Compound; Symmetry; Case; Theory; Remark; Result
NbRhCoZn; I-4m2; at 20 GPa; BEEF-vdW; -; lowest zone-centre optic mode frequency (negative when imaginary) 183.1 cm-1
TlNaRb2I4; No. 10; -; DFT-PBEsol; -; "lowest zone-centre optic mode frequency (negative when imaginary) 22.43 cm-1; mean clamped-ion dielectric constant 3.629; orientationally averaged refractive index in the long-wavelength limit 1.905"
Co2FeSi; Fm-3m; +1.5% biaxial strain in the (001) plane; DFT-r2SCAN; -; lowest zone-centre optic mode frequency (negative when imaginary) 253.3 cm-1
MoK2F5; No. 123; -; PET-OMat-S (machine-learned potential); not the ground state; lowest zone-centre optic mode frequency (negative when imaginary) -69.42 cm-1
L11 NiCu; -; -; CHGNet 0.3.0 (machine-learned potential); -; lowest zone-centre optic mode frequency (negative when imaginary) 104.7 cm-1
AcCsS2; No. 194; -; DFT-r2SCAN; -; "lowest zone-centre optic mode frequency (negative when imaginary) 28.66 cm-1; mean clamped-ion dielectric constant 4.127; orientationally averaged refractive index in the long-wavelength limit 2.031; birefringence Δn (ne − no) -0.128"
InNaRb2I4; No. 10; ε_biax = +1.5% in the (100) plane; DFT-PBEsol; -; "lowest zone-centre optic mode frequency (negative when imaginary) 21.64 cm-1; mean clamped-ion dielectric constant 3.744; orientationally averaged refractive index in the long-wavelength limit 1.935"
CuCdBaAs2; No. 119; -; DFT-PBEsol; -; lowest zone-centre optic mode frequency (negative when imaginary) 58.28 cm-1
AgF2H; No. 166; -; SevenNet-0 (machine-learned potential); -; lowest zone-centre optic mode frequency (negative when imaginary) 105.1 cm-1
Cd3Se2Te; No. 44; -; Stillinger-Weber (force field); -; lowest zone-centre optic mode frequency (negative when imaginary) 74.41 cm-1
InTa3; No. 223; at 6 gigapascals; DFT (LDA); doubtful; lowest zone-centre optic mode frequency (negative when imaginary) 62.93 cm-1
Sc2GeS; R-3m; -; PET-OMAD-S (machine-learned potential); -; lowest zone-centre optic mode frequency (negative when imaginary) 194.6 cm-1
AuPS2; Pm; -1% biaxial strain in the (100) plane; vdW-DF2; -; lowest zone-centre optic mode frequency (negative when imaginary) 88.02 cm-1
AgSb2Sn; P4mm; -; DFT-PBEsol; -; lowest zone-centre optic mode frequency (negative when imaginary) 31.12 cm-1
HfSiC2; No. 26; ε_biax = -1.2% in the (001) plane; DFT-PBEsol; -; lowest zone-centre optic mode frequency (negative when imaginary) 69.96 cm-1
CuMg2Ba; No. 160; -; MACE-MPA-0 (machine-learned potential); -; lowest zone-centre optic mode frequency (negative when imaginary) 62.10 cm-1
Ti2ZrNbN4; No. 25; -; DFT-PBEsol; -; "lowest zone-centre optic mode frequency (negative when imaginary) 198.9 cm-1; electron-phonon mass enhancement parameter λ 0.453; electronic mean free path at T = 300 K 5.058 nm"
ZrScN2; No. 123; -; optPBE-vdW; -; lowest zone-centre optic mode frequency (negative when imaginary) 237.3 cm-1
CaCdGa3; I-4m2; -; HSE12; -; lowest zone-centre optic mode frequency (negative when imaginary) 63.30 cm-1
SrGeP2; No. 122; -; DFT-PBEsol; -; lowest zone-centre optic mode frequency (negative when imaginary) 71.57 cm-1
FeNi2HgN; P4/mmm; -; DFT-r2SCAN; -; lowest zone-centre optic mode frequency (negative when imaginary) 125.3 cm-1
CdRb2F4; No. 139; ε_biax = -0.8% in the (001) plane; DFT-PBEsol; -; "lowest zone-centre optic mode frequency (negative when imaginary) 51.72 cm-1; mean clamped-ion dielectric constant 2.303; orientationally averaged refractive index in the long-wavelength limit 1.518; birefringence Δn (ne − no) -0.005"
Cu5W; No. 155; -; SevenNet-0 (machine-learned potential); -; lowest zone-centre optic mode frequency (negative when imaginary) 53.09 cm-1
Co3Sr2Ge; No. 166; -; DFT-r2SCAN; doubtful: it relaxed to a cell whose proportions differ from the given one's by over 8%; lowest zone-centre optic mode frequency (negative when imaginary) 55.83 cm-1